At the r²SCAN+rVV10 level, amorphous Al0.42Y0.32Hf0.26O0.902N0.486 (remark: a learned potential made the glass; this method failed its lab check; its conductivities tend to be low) shows an Allen-Feldman thermal conductivity at 100 K of 0.367 W/m-K, an Allen-Feldman thermal conductivity at 150 K of 0.517 W/m-K, an Allen-Feldman thermal conductivity at 200 K of 0.632 W/m-K, an Allen-Feldman thermal conductivity at 250 K of 0.718 W/m-K, an Allen-Feldman thermal conductivity at 400 K of 0.861 W/m-K and an Allen-Feldman thermal conductivity at 500 K of 0.907 W/m-K. At the DFT-r2SCAN level, an a-SiO2/largely crystalline HfO2 stack with a dipole layer of 50% La/50% Y oxide (remark: a learned potential made the glass) shows a shift in threshold voltage of -0.470 V, an additional thickness of 2.776 Å and an energy difference ΔE per cation relative to the parent oxide crystal of -0.273 eV. According to DFT-PBEsol, trigonal Rb2AgCrI6 (P-3m1) (AFM, alternating (10-10) planes) has a max. atomic spin moment ms of 2.999 μ_B and an energy referenced to the state obtained from a ferromagnetic (FM) initial guess of -4.15 meV per Cr atom. According to r²SCAN shifted to the HSE06 gap, hexagonal BaAl(BO3)F2 (P-62c) has an optical absorption edge at 1 μm⁻¹ (direct transitions only) of 8.96 eV, a computed optical absorption onset relative to Eg of 0.66 eV, an optical absorption edge at 10 μm⁻¹ (direct transitions only) of 9.15 eV, an α_dir(589 nm) of 0.00 per μm and an ideal solar cell efficiency η (thickness L = 0.5 μm, direct absorption) of 0.0 %. According to r²SCAN+rVV10, SrCaSeS (R3m) has a formation energy relative to the convex hull of 30 meV/atom, a cohesive energy of 4.89 eV atom⁻¹ and a crystal density of 3.74 g/cm3. According to r²SCAN+rVV10 with HSE06 band edges, the selenium self-interstitial in orthorhombic MgZnSe2 (Pmn2_1) has a no. of unpaired electrons for defect charge +1 of 1, a no. of unpaired electrons for defect charge 0 of 0.00 and a no. of unpaired electrons for defect charge -1 of 1. According to DFT-HSE06, selenium replacing hafnium in amorphous Hf33.33O66.67 (mean of the individual site values) (remark: this method missed its lab check; a learned potential made the glass) has a vertical transition level (+2 → +1) relative to the valence band maximum of 4.62 eV, a vertical trap depth below the conduction band edge for q = +2 → +1 of 1.06 eV, a vertical transition level (+1 → 0) relative to the valence band maximum of 2.63 eV, a vertical trap depth below the conduction band edge for q = +1 → 0 of 3.03 eV, a vertical transition level (-1 → 0) relative to the valence band maximum of 1.32 eV and a vertical trap depth below the conduction band edge for q = -1 → 0 of 4.33 eV. According to DFT-HSE06, a (101) slab of tetragonal Cu2GaBSe4 (I-4) (Se termination above Ga, from the bulk band edges) has a surface EA of 3.46 eV. According to DFT-r2SCAN, monoclinic Sr2YRuO6 (C2/m) has a total magnetic moment per atom of 0.30 Bohr magnetons per atom. At the r²SCAN50 level, monoclinic Sr2CaZn2P4 (C2/m) (remark: doubtful: it includes the strain energy of another functional's geometry) shows a ΔE_mix vs. C2/m Sr3Zn2P4 and C2/m Ca3Zn2P4 of -13.17 meV/atom. At the DFT-r2SCAN level, CaIr2Ge2 (P4/nmm) shows an Ir 5d electron count per atom (filled states) of 8.2, a centre of gravity of the occupied Ir 5d states with respect to the Fermi energy of -3.08 eV, a Ge 4s electron count per atom (filled states) of 1.5, a centre of gravity of the occupied Ge 4s states with respect to the Fermi energy of -9.55 eV, a Ge 4p electron count per atom (filled states) of 2.9 and a centre of gravity of the occupied Ge 4p states with respect to the Fermi energy of -4.18 eV. At the r²SCAN+U+rVV10 level, trigonal RbRhVCl6 (P312) shows a formation energy relative to the convex hull of 44 meV/atom and a crystal density of 3.04 g/cm3.